First-principles data

At the HSE06 hybrid DFT level, a neutral Se-site vacancy in orthorhombic Cd1 S1 Se4 Zn4 (Imm2, #44) (Se-rich chemical potentials) shows a defect formation enthalpy ΔHf of 3.5 eV.

According to DFT (PBEsol), a neutral Ca vacancy (next to 2 Au and 5 Ga) in Ca4AuGa3 (Pmm2) (32-atom cell, from the pure elements) has a defect formation enthalpy ΔHf of 2.3 eV.

At the r2SCAN+rVV10 level, a neutral O interstitial in rhombohedral Al1 B1 N1 P1 (R3m, #160) (relative to the pure elements, supercell of 64 atoms) (remark: doubtful: it includes the strain energy of another functional's geometry) shows a defect formation enthalpy ΔHf of -2.3 eV.

According to HSE06 hybrid DFT, a neutral Mg vacancy (next to 3 Au, 1 Mg and 12 Zn) in Mg3AuZn8 (Cm) (36-atom cell, from the pure elements) (remark: doubtful: it includes the strain energy of another functional's geometry) has a defect formation enthalpy ΔHf of 1.1 eV.

According to MS1, a neutral Si-on-Mg antisite in tetragonal La1 Mg2 Si2 (P4/mmm, #123) (relative to the pure elements, supercell of 40 atoms) (remark: doubtful: it includes the strain energy of another functional's geometry) has a defect formation enthalpy ΔHf of 1.4 eV.

According to r2SCAN meta-GGA, a neutral Nb-site vacancy (site 2 of 2) in rhombohedral N6 Nb4 Ta1 V1 (R3, #146) (relative to the pure elements, supercell of 48 atoms) has a defect formation enthalpy ΔHf of 2.5 eV.

According to r2SCAN meta-GGA, a neutral Si-site vacancy in tetragonal Co4 Fe3 Si1 (I4/mmm, #139) (relative to the pure elements, supercell of 32 atoms) (remark: doubtful) has a defect formation enthalpy ΔHf of 3.1 eV.

According to r2SCAN meta-GGA, a neutral Na-site vacancy in monoclinic Ga2 Na2 S1 Se3 (C2, #5) (relative to the pure elements, supercell of 48 atoms) (remark: doubtful: it includes the strain energy of another functional's geometry) has a defect formation enthalpy ΔHf of 3.4 eV.

According to DFT-LDA, a neutral As-on-Sb antisite (site 1 of 2) in monoclinic Al6 As1 P3 Sb2 (Pm, #6) (relative to the pure elements, supercell of 24 atoms) (remark: doubtful: it includes the strain energy of another functional's geometry) has a defect formation enthalpy ΔHf of -0.5 eV.

At the HSE06 hybrid DFT level, a neutral Y-site vacancy in rhombohedral Cu1 Mg3 Y2 (R3̄m, #166) (relative to the pure elements, supercell of 24 atoms) (remark: doubtful: it includes the strain energy of another functional's geometry) shows a defect formation enthalpy ΔHf of 1.8 eV.

At the WC level, a neutral S-on-In antisite (next to 1 In, 1 S and 2 Te) in orthorhombic ordered InTe₀.₅S₀.₅ (Pmn2₁, #31) (relative to the pure elements, supercell of 32 atoms) (remark: doubtful: it includes the strain energy of another functional's geometry) shows a defect formation enthalpy ΔHf of 1.7 eV.

According to DFT (PBEsol), a neutral Ge-on-Si antisite (site 4 of 7) in triclinic Ge1 Si13 (P1, #1) (Ge-rich limit, 42-atom supercell) has a defect formation enthalpy ΔHf of 0.0 eV.